Computed values

| Compound | Space group | Method | Result |
|---|---|---|---|
| Y2Al2GeSi | Amm2 | DFT-r2SCAN | ε″ (interband, 3 eV) 18; ε″ (interband, 5 eV) 9.4 |
| Y2Pt3 | C2/m | DFT-r2SCAN | ε″ (interband, 3 eV) 15; ε″ (interband, 5 eV) 7.2 |
| Rh2AuGa | P4/mmm | DFT-r2SCAN | ε″ (interband, 3 eV) 11; ε″ (interband, 5 eV) 5.8 |
| Ni3N | P6322 | DFT-r2SCAN | ε″ (interband, 3 eV) 15; ε″ (interband, 5 eV) 7.3 |
| TiPtCu | I4mm | DFT-r2SCAN | ε″ (interband, 0.5 eV) 0.30; ε″ (interband, 0.75 eV) 7.7; ε″ (interband, 1 eV) 22; ε″ (interband, 1.25 eV) 22; ε″ (interband, 1.5 eV) 22; ε″ (interband, 2 eV) 15 |
| LaYB12 | Fm-3m | DFT-r2SCAN | ε″ (interband, 0.5 eV) 1.8; ε″ (interband, 0.75 eV) 0.65; ε″ (interband, 1 eV) 0.41; ε″ (interband, 1.25 eV) 0.28; ε″ (interband, 1.5 eV) 0.23; ε″ (interband, 2 eV) 0.88 |
| Ba2Pt3CuGe4 | P-4m2 | DFT-r2SCAN | ε″ (interband, 0.5 eV) 56; ε″ (interband, 0.75 eV) 47; ε″ (interband, 1 eV) 31; ε″ (interband, 1.25 eV) 22; ε″ (interband, 1.5 eV) 17; ε″ (interband, 2 eV) 13 |
| SrPtIn | P-62m | DFT-r2SCAN | ε″ (interband, 0.5 eV) 74; ε″ (interband, 0.75 eV) 51; ε″ (interband, 1 eV) 28; ε″ (interband, 1.25 eV) 19; ε″ (interband, 1.5 eV) 19; ε″ (interband, 2 eV) 14 |
| Zr2V3Mo | R-3m | DFT-r2SCAN | ε″ (interband, 3 eV) 20; ε″ (interband, 5 eV) 11 |
| zirconium diphosphide | P4/nmm | DFT-r2SCAN | ε″ (interband, 3 eV) 17; ε″ (interband, 5 eV) 15 |
| Mg4Ir2InGe | P-6m2 | DFT-r2SCAN | ε″ (interband, 0.5 eV) 29; ε″ (interband, 0.75 eV) 28; ε″ (interband, 1 eV) 18; ε″ (interband, 1.25 eV) 14; ε″ (interband, 1.5 eV) 14; ε″ (interband, 2 eV) 15 |
| La2In3Al | Fmmm | DFT-r2SCAN | ε″ (interband, 0.5 eV) 26; ε″ (interband, 0.75 eV) 26; ε″ (interband, 1 eV) 19; ε″ (interband, 1.25 eV) 27; ε″ (interband, 1.5 eV) 33; ε″ (interband, 2 eV) 20 |